Calculated properties

## Al1 La2 Zn7 [No. 115]
r²SCAN results
elastic stiffness C11: 137 GPa
elastic stiffness C12: 29.7 GPa
elastic stiffness C13: 63.2 GPa
elastic stiffness C33: 104 GPa
elastic stiffness C44: 53.1 GPa
elastic stiffness C66: 32.1 GPa

## Ag1 Au5 [No. 189]
r²SCAN results
elastic stiffness C11: 187 GPa
elastic stiffness C12: 137 GPa
elastic stiffness C13: 112 GPa
elastic stiffness C33: 192 GPa
elastic stiffness C44: 20.9 GPa

## S2 Te3 Y6 Zn1 [No. 12]
r2SCAN+rVV10 results
elastic stiffness C46: 21.8 GPa

## Bi2 Ga1 O5 [No. 15]
r²SCAN results
elastic stiffness C44: 47.5 GPa
elastic stiffness C55: 43.6 GPa
elastic stiffness C66: 25.0 GPa
elastic stiffness C15: -1.5 GPa
elastic stiffness C25: 3.6 GPa
elastic stiffness C35: 25.1 GPa